Q: What does r2SCAN give for tetragonal Co2AlSi (P4/mmm, tetragonal)?
A: The magnitude of C_Q(Al) is 3.96 MHz, the highest NQR transition frequency for Al is 1.19 MHz, the V_zz at the Si nucleus is 1.36 ×10²¹ V/m² and the EFG asymmetry parameter η at the Si site is 0.00.

Task: estimate the r²SCAN+rVV10 result for orthorhombic SiOF2 (Pbcm, orthorhombic).
Answer: effective hole mass along the crystallographic c axis 0.89 mₑ, hole effective mass along a 26 mₑ and hole effective mass along b 26 mₑ

Q: What does PBEsol give for tetragonal NiPt3 (P4/nmm, tetragonal)?
A: The cell volume per atom is 14 Å³/atom.

Q: What does rVV10 give for a 2D sheet of tetragonal MnRuSe2 (P-4m2, tetragonal) (3 ML)?
A: The cleaving energy is 0.5 J/m2.

Q: What does HSE06 give for BaCoIrO6 (P312)?
A: The electronic dielectric constant is 7.33, the real part of the refractive index is 2.71, the birefringence δ is 0.972, the below-gap reflectance is 0.212 and the electronic polarisability is 20.5 Å³ per formula unit.

Task: estimate the r²SCAN+rVV10 result for K2Pb2USe6 (C2/m).
Answer: 3p orbital population per K atom (occupied states) 6.0, occupied K 3p band center relative to the valence band maximum -13.35 eV, 6s orbital population per Pb atom (occupied states) 1.9, occupied Pb 6s band center relative to the valence band maximum -6.62 eV, 6p orbital population per Pb atom (occupied states) 1.6 and 6d orbital population per U atom (occupied states) 2.9

Q: What does r²SCAN with HSE06 band edges give for a Se antisite on the Zn site in tetragonal CdZn4Se5 (I-4m2, tetragonal) (Wyckoff 4e, x = 0, y = 0, z = 0.2) (remark: further charges may be stable)?
A: The PL band width W(300 K) for electron capture by the +1 state is 0.39 eV.

Q: What does r2SCAN give for tetragonal Ni2IrPt2 (I4mm, tetragonal)?
A: The formation energy from the elements is 0.0 eV/atom.

Q: What does r2SCAN give for orthorhombic Ca2TaWN5 (Cmc21, orthorhombic)?
A: The calculated minimum direct band gap is 2.04 eV and the calculated band-gap energy (incl. SOC) is 1.90 eV.

Task: estimate the PBEsol result for tetragonal Ag2ZnCl4 (I-4, tetragonal).
Answer: formation energy from the elements -0.7 eV/atom

Q: What does r2SCAN give for rhombohedral Mg4Pt3Au (R-3m, rhombohedral)?
A: The formation energy from the elements is -0.8 eV/atom.

Task: estimate the r²SCAN+rVV10 result for orthorhombic Na2MgZnBi2 (Ibam, orthorhombic).
Answer: d_NN(Zn–Bi) 2.86 Å, d_NN(Mg–Bi) 2.93 Å and d_NN(Na–Bi) 3.24 Å

Q: What does r2SCAN give for tetragonal Fe2Rh5Zn (I4/mmm, tetragonal)?
A: The maximum integrated spin magnetization within an atomic sphere is 3.26 μ_B.

Task: estimate the r²SCAN+U and HSE06 result for monoclinic NiMnV4O12 (C2, monoclinic).
Answer: elastic modulus c46 -4.4 GPa

Q: What does r2SCAN give for rhombohedral BiMg2InO6 (R3, rhombohedral)?
A: The band center of the strongest IR absorption is 452 1/cm, the integrated intensity of the strongest infrared absorption band is 2167 km/mol, the sum of infrared (IR) band intensities is 6562 km/mol and the largest ω_LO among the polar modes is 647 1/cm.

Q: What does SG4 give for orthorhombic VIr ([100] axis strained uniaxially by -0.5%) (remark: without LO-TO splitting)?
A: The ω_max(Γ) is 344 1/cm.

Q: What does HSE06 give for tetragonal CsRbUO4 (I4mm, tetragonal)?
A: The calculated minimum direct band gap is 3.88 eV, the calculated band-gap energy (incl. SOC) is 3.05 eV and the calculated direct gap E_g,dir with spin-orbit coupling included is 3.50 eV.

Task: estimate the rev-vdW-DF2 result for Ga2BiSb (I-42d) (remark: with spin-orbit coupling).
Answer: decomposition energy (negative if stable) 39 meV per atom

Q: What does r2SCAN give for rhombohedral magnesium hafnate (R-3, rhombohedral)?
A: The rms vibrational amplitude of magnesium along a single axis at T = 0 K is 0.050 Å, the rms vibrational amplitude of hafnium along a single axis at T = 0 K is 0.028 Å and the rms vibrational amplitude of oxygen along a single axis at T = 0 K is 0.053 Å.

Q: What does optB88-vdW give for a Ga atom occupying a Sn lattice site (11-fold site) in orthorhombic Sr3Sn5 (Cmcm, orthorhombic) (1/20 substitution)?
A: The density of states within about 0.4 eV of the Fermi energy is 0.414 states/eV per atom.

Task: estimate the r²SCAN + SOC result for orthorhombic K2CuCrS4 (Fddd, orthorhombic).
Answer: Cu orbital moment for magnetization along the c axis 0.006 μ_B, Cr orbital moment for magnetization along the c axis -0.013 μ_B, orbital magnetic moment of copper with spins along the b axis 0.009 μ_B and orbital magnetic moment of chromium with spins along the b axis -0.019 μ_B

Task: estimate the r2SCAN result for Sr2ZnWO6 (P21/c).
Answer: calculated direct gap E_g,dir with spin-orbit coupling included 3.44 eV

Task: estimate the PBEsol result for hexagonal EuTl3 (P63/mmc, hexagonal).
Answer: 300 K current-weighted mean free path of conduction electrons 4.8 nm and current spin polarisation magnitude abs(P) 0.0 %

Task: estimate the r²SCAN+rVV10 result for ZrNCl (R-3m) (at 300 K).
Answer: median velocity of phonons carrying heat along the worst-conducting direction 1.7 km/s and median relaxation time τ of the heat carriers in the most thermally resistive direction 69 ps

Q: What does r²SCAN+rVV10 give for UBiSb (P4/nmm)?
A: The V_zz at the Bi nucleus is -60.7 ×10²¹ V/m², the EFG asymmetry parameter η at the Bi site is 0.10, the magnitude of C_Q(Bi) is 620 MHz, the highest NQR transition frequency for Bi is 103 MHz, the V_zz at the Sb nucleus is 11.6 ×10²¹ V/m² and the EFG asymmetry parameter η at the Sb site is 0.66.

Task: estimate the r²SCAN+rVV10 result for monoclinic CuNb2S6 (C2/m, monoclinic).
Answer: energy of exfoliation 21.5 meV/Å^2, E_exf 70 meV per atom, monolayer DOS at E_F 0.38 per eV per atom, monolayer work function 5.70 eV and layer thickness z_max − z_min from atomic coordinates 3.62 Å

Q: What does r²SCAN+rVV10 give for monoclinic Y3RhTe (P21/m, monoclinic)?
A: The d_NN(Y–Rh) is 2.80 Å and the d_NN(Y–Te) is 3.09 Å.

Task: estimate the r2SCAN result for Pd2Pt5Cu (I4/mmm).
Answer: V_zz at the Cu nucleus 0.17 ×10²¹ V/m², EFG asymmetry parameter η at the Cu site 0.00, magnitude of C_Q(Cu) 0.923 MHz and highest NQR transition frequency for Cu 0.461 MHz

Q: What does r²SCAN+rVV10 give for an Au (001)/MoC (10−11) (tungsten carbide structure) stack?
A: The work of interfacial separation per unit area is 2.97 J/m2, the W_adh (upper limit 2 × metal surface energy) is 2.79 J/m2, the angle of contact is 0 deg and the interlayer distance at the interface is 2.12 Å.

Q: What does PBEsol give for SrCa2N2 (P-3m1)?
A: The stiffness matrix element C13 is 52.61 GPa, the stiffness matrix element C33 is 74.98 GPa, the stiffness matrix element C44 is 49.59 GPa, the isotropic Poisson ratio (VRH) is 0.308, the polycrystalline P-wave velocity is 5.539 km/s and the polycrystalline shear wave velocity is 2.919 km/s.

Task: estimate the r²SCAN+rVV10+SOC result for rhombohedral PbBi2S4 (R-3m, rhombohedral).
Answer: formation energy from the elements -0.4 eV/atom

Q: What does r2SCAN give for trigonal HgInSbTe (P3m1, trigonal)?
A: The cell volume per atom is 35 Å³/atom.